Calculated properties

Q: What does r2SCAN meta-GGA give for Li₂Hf₅(CN₂)₂N₆ in No. 164?
A: The total spin moment per formula unit is 0.00 μB.

Task: estimate the DFT-LDA result for Sr₃Cu₂Fe₂O₅Se₂ in No. 139 (remark: other calculations of this phase find no net moment).
Answer: magnetic moment 7.22 μB/formula unit

Q: What does r²SCAN+U+rVV10 give for CsAg₂MnBr₈ in No. 2?
A: The magnetic moment per formula unit is 0.00 μB.

Q: What does r2SCAN meta-GGA give for Heusler Co₂MnGe?
A: The magnetic moment is 5.02 μB per formula unit.